DFT results

| Compound | Symmetry | System | Functional | Remark | Result | experiment |
|---|---|---|---|---|---|---|
| monoclinic SrCa5Po6 | No. 12 | - | r2SCAN+rVV10 | - | theoretical min. direct gap 2.44 eV; theoretical band gap in the presence of spin-orbit coupling 0.97 eV | - |
| hexagonal SrAs(10-10)/monoclinic Y2S3(10-1) | - | - | r2SCAN+rVV10 with HSE06 band edges | - | hole barrier from SrAs into Y2S3 1.71 eV; electron barrier from Y2S3 into SrAs -0.06 eV | - |
| orthorhombic Li2(OH)I | No. 62 | V(O) | DD-RSH-CAM | further charges may be stable | (0/2+) thermodynamic transition level above the valence band edge 2.41 eV; (0/2+) thermodynamic transition level below the conduction band edge 4.92 eV | - |
| CaSnGe2O6 | C2/c | - | r²SCAN | - | energy separation between the two highest valence bands 1.09 eV | - |
| orthorhombic BaCuCrTe3 | No. 63 | - | r2SCAN+rVV10 | - | absolute value of the nuclear quadrupole coupling constant of copper 2.67 MHz; highest nuclear quadrupole resonance frequency of copper 1.43 MHz; EFG tensor eigenvalue V_zz for Cr 0.72 ×10²¹ V/m²; EFG asymmetry (Cr) 0.02; absolute value of the nuclear quadrupole coupling constant of chromium 2.62 MHz; highest nuclear quadrupole resonance frequency of chromium 1.31 MHz | - |
| hexagonal Ba2InAlO5(0001) slab | No. 194 | half a plane of BaO termination above Al, from the bulk band edges | r²SCAN | - | CBM depth below vacuum 1.91 eV | - |
| zinc(II) oxide | - | - | revPBE | - | unit-cell parameter a 3.307 angstrom; unit-cell edge length c 5.336 angstrom | a = 3.25, c = 5.213 Å (wurtzite, 298 K) |
| triclinic Li5Ni4AlO10 | No. 1 | - | r2SCAN+U | - | magnetic moment per atom 0.00 μB per atom | - |